DFT results

compound & space group & method & result \\
\hline
monoclinic PdSnSeS$_2$ & C2/m & SCAN+rVV10 & unit cell volume 486.9 Å³; number of atoms in the cell 20; volume per atom 24.34 Å³ \\
tetragonal Cs$_2$SnGeI$_6$ & P4/m & GGA-PBEsol & unit cell volume 428.7 Å³; number of formula units Z 1 \\
Cd2SnS3 & P-3m1 & DFT-LDA & unit cell volume (6 atoms) 121.5 Å³; volume per atom 20.25 Å³ \\
SrPtPoO6 & P312 & HSE & unit cell volume (Z = 1) 133.8 Å³ \\
TiAg3 & Fm-3m & EAM (force field) & unit cell volume 283.0 Å³; number of atoms in the cell 16 \\
rhombohedral HfSi$_2$N$_4$ & R3m & GFN1-xTB (tight binding) & unit cell volume (hexagonal axes, 42 atoms) 424.8 Å³ \\
skippenite (Bi2Se2Te) & R-3m & HSE06+D3(BJ) & unit cell volume (hexagonal axes, 15 atoms) 433.4 Å³; volume per atom 28.90 Å³ \\
hexagonal Na$_3$Sr$_3$P$_2$Sb & P$\bar{6}$2m & mBEEF & unit cell volume 246.0 Å³; number of formula units Z 1 \\
Ca4MgGe2N6 & Fddd & r²SCAN & unit cell volume 1488 Å³; number of atoms in the cell 104 \\
hexagonal close-packed Re & - & SG4 & unit cell volume (2 atoms) 29.11 Å³ \\
cubic perovskite CaTiO$_3$ & - & DFT-LDA & unit cell volume (5 atoms) 55.40 Å³ \\
B2 MoW & Pm-3m & GGA-PBEsol & unit cell volume 30.99 Å³; number of atoms in the cell 2; volume per atom 15.49 Å³ \\
monoclinic WPt$_3$ & Cm & r²SCAN & unit cell volume 974.1 Å³; number of formula units Z 16 \\
trigonal MgHgTe$_2$ & P3m1 & GGA-PBEsol & unit cell volume 135.8 Å³; number of formula units Z 1 \\
InAl7N8 & P4/mmm & GGA-PBEsol & unit cell volume 143.3 Å³; number of atoms in the cell 16; volume per atom 8.957 Å³ \\
monoclinic Nb$_{15}$C$_8$As & Cm & r²SCAN & unit cell volume 683.0 Å³; number of formula units Z 2 \\
tetragonal VIrGa & I4mm & MACE-MPA-0 (machine-learned potential) & unit cell volume 84.10 Å³; number of formula units Z 2 \\
Heusler Fe$_2$TiSb & - & GGA-PBE & unit cell volume (16 atoms) 222.6 Å³ \\
C6H4FN3 & Fdd2 & r²SCAN+D3(BJ) & unit cell volume (Z = 16) 2347 Å³ \\
orthorhombic HfTi$_2$In & Pmmm & PET-MAD-S 1.6 (machine-learned potential) & unit cell volume (4 atoms) 77.99 Å³; volume per atom 19.50 Å³ \\
orthorhombic BaNiGe & Pnma & SevenNet-0 (machine-learned potential) & unit cell volume 308.9 Å³; number of atoms in the cell 12 \\
Sr3Se2Te & P-3m1 & PET-OMat-S+D3(BJ) (machine-learned potential) & unit cell volume (Z = 1) 192.4 Å³; volume per atom 32.07 Å³ \\
sylvite (KCl) & - & GGA-PBE & unit cell volume 259.8 Å³; number of atoms in the cell 8 \\
rhombohedral MgZrN$_2$ & R$\bar{3}$m & r²SCAN & unit cell volume (hexagonal axes) 137.6 Å³; number of atoms in the cell 12 \\